DFT-r2SCAN predicts that Sc₃Ni₈Cu (R3m) has a resistivity–mean free path product along the worst axis of 13.1 ×10⁻¹⁶ Ω m².